La2 Pd1 Ru1 [Amm2, No. 38] was studied in r2SCAN meta-GGA, where its average volume per atom equals 24.4 Å3/atom.
rock-salt LaS [Fm-3m] (-1% biaxial strain in the (001) plane) was studied in r2SCAN meta-GGA, where its ρλ perpendicular to the c-axis equals 10.97 10⁻¹⁶ Ω m², its (ρλ)_c equals 11.47 10⁻¹⁶ Ω m², its strain energy equals 3.667 meV/atom and its average in-plane stress (tensile positive) equals -2.365 GPa.
antifluorite magnesium stannide (under 1 GPa pressure) was studied in DFT (PBEsol), where its wavenumber of the lowest-lying optical phonon at the Brillouin zone centre (negative if imaginary) equals 198.1 cm-1.
Within r2SCAN meta-GGA, Al2 Cu2 Yb1 [I4/mmm, No. 139] is found to have an E_form of -0.37 eV/atom.
Within VASP (PBEsol with hybrid band edges), MoS2 doped to 10^19 cm⁻³ with niobium and grown at 475 °C with the anion chemical potential a fraction 0.1 of the way from the anion-poor to the anion-rich limit is found to have a log₁₀(p/cm⁻³) of 17.83, an acceptor ionization energy of 0.177 eV and a supersaturation of the dopant of 0.0414 eV.
Be1 Ge1 V1 [P63/mmc, No. 194] was studied in r2SCAN meta-GGA, where its net magnetization equals 0.00 μ_B/atom.
Within r2SCAN+rVV10, Cl6 Na2 Th1 [P-31m, No. 162] is found to have a net magnetization of 0.00 μ_B/atom.
Within r2SCAN meta-GGA, Au1 Cs1 Cu2 F8 [C2/m, No. 12] is found to have a net magnetization of 0.00 μ_B/atom.
Within PET-MAD-S 1.6 (machine-learned potential), Ga1 Ge1 Sc1 Te4 [I-4m2, No. 119] (remark: without LO-TO splitting) is found to have a highest-frequency Γ mode without LO–TO splitting of 189 cm-1.
Within r2SCAN meta-GGA, Rh3InC [Pm-3m] is found to have an average volume per atom of 13.7 Å3/atom.
A 2D sheet of bismuth(III) telluride (Bi2Te3) [R-3m, No. 166] (2 ML) was studied in PBE+D3(BJ), where its cleaving energy equals 0.47 J/m².
Cr3 Li3 S8 V2 [P-3m1, No. 164] (transition: Curie) was studied in r2SCAN fit to orders, Monte Carlo, where its Curie temperature from exchange parameters fitted to energies of magnetic configurations equals 244 K.